Calculated properties

When Rb2KTlCl4 (space group P2/m) is calculated with PET-OMat-S (machine-learned potential), the unit cell volume is 284.5 Å³ and the number of formula units Z is 1.
We ran r2SCAN meta-GGA on ZrCoH3 (space group Cmcm) and found that its unit cell volume (20 atoms) is 159.8 Å³.
We ran r2SCAN-L on CuAu2Sb (space group Pmmm) and found that its unit cell volume is 82.85 Å³, its number of formula units Z is 1 and its volume per atom is 20.71 Å³.
We ran r2SCANh on Mg4Zn12Se15S (space group Cm) and found that its unit cell volume is 1494 Å³, its number of formula units Z is 2 and its volume per atom is 23.34 Å³.
When Sc2TeSe (space group P4/mmm) is calculated with r2SCAN meta-GGA, the unit cell volume (4 atoms) is 92.64 Å³.
When Li2ZnGeO4 (space group Pc) is calculated with r2SCAN+rVV10, the unit cell volume (16 atoms) is 170.6 Å³.
When Mg5Pt6Sn (space group Cmmm) is calculated with r2SCAN meta-GGA, the unit cell volume is 380.6 Å³ and the number of atoms in the cell is 24.
We ran GGA-PBEsol on BaZrAs2 (space group P63/mmc) and found that its unit cell volume (Z = 2) is 206.1 Å³ and its volume per atom is 25.77 Å³.
We ran vdW-DF-C09 on baddeleyite-type TiO2 (space group P21/c) and found that its unit cell volume is 114.8 Å³ and its number of formula units Z is 4.
When CdIn4As4S (space group R3m) is calculated with MACE-MPA-0 (machine-learned potential), the unit cell volume (hexagonal axes) is 873.5 Å³ and the number of formula units Z is 3.
We ran SevenNet-0 (machine-learned potential) on Zr4TiVN6 (space group P3m1) and found that its unit cell volume (Z = 1) is 136.1 Å³.
When SrNi4In2 (space group I4/mcm) is calculated with r2SCAN meta-GGA, the unit cell volume (Z = 4) is 490.6 Å³ and the volume per atom is 17.52 Å³.
We ran r2SCAN+rVV10 on Tl3Er2YSe6 (space group C2/m) and found that its unit cell volume is 675.1 Å³ and its number of formula units Z is 2.
We ran r2SCAN meta-GGA on Ca2SiO4 (space group P21/c) and found that its unit cell volume is 691.0 Å³ and its number of atoms in the cell is 56.
We ran GGA-PBEsol on rock-salt NaF (space group Fm-3m) and found that its unit cell volume is 99.41 Å³, its number of atoms in the cell is 8 and its volume per atom is 12.43 Å³.
When RuZrNbN2 (space group R3m) is calculated with MACE-MPA-0 (machine-learned potential), the unit cell volume (hexagonal axes) is 186.6 Å³ and the number of atoms in the cell is 15.
When Pd6AuHg (space group C2/m) is calculated with r2SCAN meta-GGA, the unit cell volume (Z = 2) is 253.3 Å³.
When Cu3AgIn (space group Cm) is calculated with GGA-PBEsol, the unit cell volume is 142.8 Å³ and the number of atoms in the cell is 10.
We ran revTPSS on BN (space group F-43m) and found that its unit cell volume is 47.28 Å³ and its number of atoms in the cell is 8.
We ran GGA-PBE on Ti2CN (space group R3m) and found that its unit cell volume (hexagonal axes) is 151.6 Å³ and its number of atoms in the cell is 12.
When SrC6 (space group R-3m) is calculated with r2SCAN meta-GGA, the unit cell volume (hexagonal axes) is 239.0 Å³ and the number of atoms in the cell is 21.
We ran PET-MAD-S 1.6 (machine-learned potential) on Ca8Mg2In (space group Imm2) and found that its unit cell volume is 793.1 Å³ and its number of formula units Z is 2.
When Cd2GeSiAs4 (space group I-4) is calculated with HSE06 hybrid DFT, the unit cell volume is 394.2 Å³, the number of formula units Z is 2 and the volume per atom is 24.64 Å³.
When Ta2TiSiC4 (space group P3m1) is calculated with GGA-PBEsol, the unit cell volume is 101.5 Å³ and the number of formula units Z is 1.